DFT results

We ran DFT-HSE06 on Cu2TaNbO6 (space group C2/m) and found that its mean nearest-neighbour (NN) distance of niobium for a coordination number of 6 is 2.000 Å and its mean nearest-neighbour (NN) distance of tantalum for a coordination number of 6 is 2.001 Å.